DFT results

| Crystal | Space group | Functional | Result |
|---|---|---|---|
| CaNi4Ir2 | I4/mmm, #139 | r²SCAN | mean Ca Bader volume 11.5 Å^3; mean Ni Bader volume 12.2 Å^3; mean Ir Bader volume 18.0 Å^3 |
| La4RhTe2Se | P2/m, #10 | r2SCAN+rVV10 | mean La Bader volume 23.8 Å^3; mean Rh Bader volume 34.1 Å^3; mean Te Bader volume 42.0 Å^3; mean Se Bader volume 33.1 Å^3 |